Calculated properties

HSE06 run on K2CoNpO6 (I4/mmm, No. 139) finished: calculated band gap = 2.24 eV
r2SCAN run on Ca4Ta2O9 (P63/m, No. 176) finished: spin-orbit-corrected cohesive energy E_coh = 6.57 eV atom⁻¹
r2SCAN run on Sc2PdSi3 (Fmmm) finished: imaginary dielectric function ε2 (interband only) at 3 eV = 14, imaginary dielectric function ε2 (interband only) at 5 eV = 9.3
PET-OMat-S+D3(BJ) (machine-learned potential) run on Mg2Cd3Se3Te2 (Cm, No. 8), Te_Se× defect (site 3 of 3), 30-atom cell, from the pure elements finished: formation enthalpy = 0.53 eV
LDA run on YInI4 (C2/m) finished: lowest optical-branch frequency at the BZ center (negative for an imaginary mode) = 30.85 cm⁻¹
vdW-DF-cx run on Sn3Cd4SeTe6 (C2/m, No. 12) finished: density of states within about 0.4 eV of the Fermi energy = 0.194 states/eV per atom
r2SCAN+rVV10 run on CsCe2AgSe4 (Cmcm, No. 63) finished: principal component of the electric field gradient at the cesium site = -2.10 ×10²¹ V/m², electric field gradient asymmetry η at the cesium nucleus = 0.13, absolute value of eQV_zz/h at the cesium nucleus = 0.174 MHz, frequency of the uppermost Cs NQR line = 0.037 MHz, principal component of the electric field gradient at the silver site = -4.02 ×10²¹ V/m², electric field gradient asymmetry η at the silver nucleus = 0.28
r2SCAN run on Rh3Cu2Sb (P-3m1, No. 164) finished: Rh 4d projected DOS at the Fermi level (states/eV per Rh atom) = 0.99, Cu 3d projected DOS at the Fermi level (states/eV per Cu atom) = 0.34, Sb 5s projected DOS at the Fermi level (states/eV per Sb atom) = 0.030, Sb 5p projected DOS at the Fermi level (states/eV per Sb atom) = 0.12
r2SCAN+rVV10 run on Na2Ca3Br8 (C2/m, No. 12), at 300 K finished: frequency ω at which the normalized cumulative κL reaches 50% = 25 cm⁻¹, frequency ω at which the normalized cumulative κL reaches 90% = 103 cm⁻¹
r2SCAN+rVV10 run on K2PtCl3F (Amm2, No. 38) finished: hull distance = 34 meV atom⁻¹, atomization energy per atom = 3.62 eV atom⁻¹, theoretical density = 3.88 g/cc, ΔEf with SOC = -1.785 eV atom⁻¹
r2SCAN run on Ca2Zn3Si (Fmmm) finished: principal component of the electric field gradient at the silicon site = 1.56 ×10²¹ V/m², electric field gradient asymmetry η at the silicon nucleus = 0.05
r2SCAN+U run on CaLaFeSbO6 (P1, No. 1) finished: elastic stiffness constant C45 = -1.8 GPa, elastic stiffness constant C46 = 3.2 GPa, elastic stiffness constant C56 = 1.9 GPa
r2SCAN run on SrPd2P2 (I4/mmm) finished: imaginary dielectric function ε2 (interband only) at 0.5 eV = 12, imaginary dielectric function ε2 (interband only) at 0.75 eV = 9.2, imaginary dielectric function ε2 (interband only) at 1 eV = 11, imaginary dielectric function ε2 (interband only) at 1.25 eV = 13, imaginary dielectric function ε2 (interband only) at 1.5 eV = 11, imaginary dielectric function ε2 (interband only) at 2 eV = 13
r2SCAN run on CoNb on amorphous ZrO2 (remark: a learned potential made the glass; this method failed a lab check: effective work function on HfO₂) finished: effective work function (EWF) = 3.961 eV
r2SCAN run on La3Pt2AuIn3 (P-62m, No. 189) finished: Drude plasma energy ħΩ_p = 3.23 eV, root-mean-square Fermi velocity = 4.38 ×10⁵ m/s, product of resistivity and mean free path = 22.9 ×10⁻¹⁶ Ω m², min. plasma freq. = 2.15 eV, plasma frequency along the direction where it is highest = 4.70 eV, electrical resistivity times electron mean free path (ρ·λ) for transport along the best axis = 11.1 ×10⁻¹⁶ Ω m²
r2SCAN run on Mn3Zn5 (Cmmm, No. 65) finished: elastic stiffness constant C44 = 72.4 GPa, elastic stiffness constant C55 = 87.2 GPa, elastic stiffness constant C66 = 67.0 GPa
PBEsol run on InGa3Al4N8 (P3m1, No. 156) finished: ΔHf = -0.91 eV atom⁻¹
r2SCAN+rVV10 run on PdGeO4 (C2/m, No. 12), at 600 K finished: phonon thermal conductivity (κph) = 26 W/m-K, monoisotopic lattice thermal conductivity = 27 W/m-K, lattice thermal conductivity including grain-boundary scattering (100 nm grains) = 16 W/m-K, phononic thermal diffusivity = 7.6 mm²/s, isochoric volumetric heat capacity = 3.40 MJ/(m³ K), heat-capacity-weighted anharmonic phonon linewidth as a percentage of frequency = 1.7
r2SCAN+rVV10 shifted to the HSE06 gap run on CmBr4 (P-1, No. 2) finished: calculated onset–gap separation (E_onset − E_gap) = 0.02 eV, absorption threshold for vertical transitions at α = 10 μm⁻¹ = 3.27 eV, direct absorption coefficient at 589 nm = 0.00 per μm, ideal solar cell efficiency η (thickness L = 0.5 μm, direct absorption) = 2.9 %
r2SCAN+rVV10 run on TlAuH2F8 (P-1, No. 2) finished: m*e (∥ layers) = 0.68 m₀, electron density-of-states effective mass = 0.68 m₀, effective density of states at the conduction band edge at 300 K = 1.4e+19 cm^-3, energy distance from the lowest conduction band to the next = 1.41 eV, hole effective mass mp* = 2.0 m₀, intralayer hole effective mass = 1.6 m₀
r2SCAN run on octalithium silicate (P63cm, No. 185) finished: Pugh's ratio B/G = 1.37, longitudinal wave speed cL = 8.63 km s⁻¹, transverse speed of sound = 5.25 km s⁻¹, mean sound speed = 5.80 km s⁻¹, Debye temperature = 834 K, minimum lattice thermal conductivity = 2.5 W/m-K
HSE03 run on Ca2CdSb2 (Pnma), (010) surface, 9.2 Å film finished: surface electron affinity = 3.26 eV
r2SCAN run on SrPbGeO4 (P212121), (011) surface finished: surface formation energy = 0.62 J m⁻²
r2SCAN run on Pt5Ga2Al (Pbam) finished: closest Pt–Al contact distance = 2.52 Å, closest Pt–Ga contact distance = 2.59 Å